Calculated properties

formula	space group	functional	unit-cell volume (8 atoms) [Å³]	volume per atom [Å³]
orthorhombic nickel monosilicide	Pnma, #62	PBEsol	94.50	11.81